Computed values

Formula, Space group, System, Functional, Remark, Result, measured
Na3Mg2SbSe6, No. 12, -, DFT (r2SCAN), -, n(Sb 5s) per atom summed over filled states 1.5; barycentre of the filled part of the Sb 5s band referenced to the valence band edge Ev -9.67 eV; n(Sb 5p) per atom summed over filled states 2.5; n(Se 4p) per atom summed over filled states 5.0; barycentre of the filled part of the Se 4p band referenced to the valence band edge Ev -1.64 eV, -
FeCo4, No. 87, -, DFT (r2SCAN), -, "unscreened Drude plasma frequency ħω_p 7.57 eV; minimum principal-axis bare plasma energy ħω_p,min 7.49 eV; lowest-energy plasmon 15.81 eV; negative of the ratio of the real to the imaginary part of the permittivity at 633 nm 0.18; solar absorptance at zero transmittance 31 %; visible light transmission (VLT) through a 10 nm film 29 %", -
Mn5Co6Ru, No. 65, recoil-free γ-ray resonance absorption by ruthenium-99, DFT (r2SCAN), -, ruthenium isomer shift referenced to metallic ruthenium 0.07 mm/s; e²qQ for Ru 0.07 mm/s; Vzz at the Ru nucleus 0.88 ×10²¹ V/m²; EFG asymmetry parameter η at the Ru site 0.93, -
ThMnAsN, P4/nmm, -, DFT (r2SCAN), -, theoretical band gap 0.87 eV, -
Cu2MgSiS4(010) with a lead selenide (100) overlayer, -, -, r2SCAN+rVV10, -, work per unit area to separate the interface into two free surfaces 0.382 J/m2; shortest film–substrate distance 2.46 Å; interface dipole potential step ΔV -0.525 eV, -
cotunnite HfO2, No. 62, "carbon substituting for oxygen (CO), 4c position, (x, y, z) = (0.48, 0.25, 0.84)", r2SCAN with HSE06 band edges, -, (4+/2+) defect level above the top of the valence band 1.89 eV; (4+/2+) defect level below the bottom of the conduction band 3.09 eV; (-/2-) defect level above the top of the valence band 3.21 eV; (-/2-) defect level below the bottom of the conduction band 1.77 eV, -
struvite-type RbMgPO4·6H2O, -, -, r2SCAN+rVV10, -, hole density-of-states effective mass 18 m₀; effective density of states in the valence band at room temperature 1.9e+21 cm⁻³; valence-band separation Ev1 − Ev2 0.00 eV, -
Sc3Ru4Sn, No. 166, -, DFT (r2SCAN), -, Vzz at the Sn nucleus -2.01 ×10²¹ V/m²; EFG asymmetry parameter η at the Sn site 0.00, -
cubic gallium nitride (110)/yttrium scandate (100) interface, -, -, r2SCAN+rVV10 with HSE06 band edges, -, valence band offset Ev(GaN) − Ev(YScO3) 1.52 eV; conduction band offset Ec(GaN) − Ec(YScO3) -1.78 eV, -
SrZnAsF, No. 129, -, HSE06 with spin–orbit coupling, -, intrinsic electrical conductivity in the a direction divided by the relaxation time at 900 K 0.0019 ×10¹⁸ per Ω m s; intrinsic electrical conductivity in the c direction divided by the relaxation time at 900 K 6.4e-05 ×10¹⁸ per Ω m s, -
MgTiRu2, No. 123, -, DFT (PBEsol), without LO-TO splitting, maximum zone-center phonon frequency (no LO-TO splitting) 327 cm-1, -
Ba3Al2MoO9, P-3m1, at 6 GPa, hybrid DFT (HSE06), -, lowest optical-branch frequency at the BZ center (negative for an imaginary mode) 114.9 cm-1, -
ZrPdGe, No. 62, -, r2SCAN with spin–orbit coupling, "The undoped crystal's own electrons and holes change the coefficient by 10 μV/K or more up to 10²⁰ per cm³ at 300 K, up to 10²¹ at 600 K and up to 10²¹ at 900 K, and the second set's often at heavier doping and lower temperature too. Those values, of which some even have their sign reversed, hang on the overlap, and on giving electrons and holes the same relaxation time. HSE06 gives these bands no gap", "thermopower S (undoped, c direction, 300 K) -54 μV/K; thermopower S (undoped, c direction, 600 K) -46 μV/K; thermopower S (undoped, c direction, 900 K) -56 μV/K", -
CsLi2ErI6, R-3, -, r2SCAN+rVV10 shifted to the HSE06 gap, 4f levels left out, "E_onset (direct absorption, α = 1/μm) 4.64 eV; theoretical absorption onset relative to the band gap 0.24 eV; E_onset (direct absorption, α = 10/μm) 4.75 eV; direct absorption coefficient at 589 nm 0.00 per μm; ideal PCE at 0.5 μm absorber thickness (direct transitions only) 0.0 %", -
Sn7C, No. 215, -, AM05+SOC, -, formation energy per atom 0.41 eV atom⁻¹, -
Ti3Au2In3, No. 189, -, DFT (r2SCAN), -, absolute value of the nuclear quadrupole coupling constant of indium 202 MHz; position of the highest-frequency peak in the indium NQR spectrum 33.3 MHz, -
NaBiWO4(SeO4), No. 82, -, DFT (r2SCAN), -, theoretical direct band gap with SOC 3.55 eV, -
HfTiSb, No. 129, "bismuth substituting for antimony (BiSb), 1 in every 8 substituted", PBEsol+DMFT, -, largest local d moment surviving at long times in the paramagnet 0.235 Bohr magnetons; max. instantaneous d moment 1.676 Bohr magnetons, -
C12H10Co2O11S2, No. 15, -, r2SCAN+rVV10, -, μ0M 0.19 T, -
Ti4Si5Ge3, Cm, -, optB88-vdW, doubtful: it includes the strain energy of another functional's geometry, formation energy per atom -0.41 eV atom⁻¹, -
BaAg2SnSe4, No. 23, at T = 300 K, r2SCAN+rVV10, -, 50% thermal conductivity accumulation frequency 23 cm-1; 90% thermal conductivity accumulation frequency 82 cm-1, -
Ga2IrO6, No. 58, -, PBEsol+DMFT at 600 K, -, magnetic-ion share of the DMFT DOS at the gap edge where that share is smaller (0 if gapless or if a wide band sets the gap) 0.00 %, -
VF4, No. 15, -, r2SCAN+U+rVV10, -, formation energy relative to the convex hull 55 meV/atom; D_calc 3.38 g cm⁻³, VF4 (P21/m): density 3.15 g/cm³
ErPO4, I41/amd, C on O's site, hybrid DFT (HSE06), further charges may be stable; 4f levels left out, (0/-) defect level above the top of the valence band 4.19 eV; (0/-) defect level below the bottom of the conduction band 3.90 eV; (-/2-) defect level above the top of the valence band 5.27 eV; (-/2-) defect level below the bottom of the conduction band 2.81 eV, -